GFN1-xTB (tight binding) predicts that BiTe (bismuth monotelluride) in P-3m1, No. 164 has a conventional cell volume (12 atoms) of 371.0 Å³.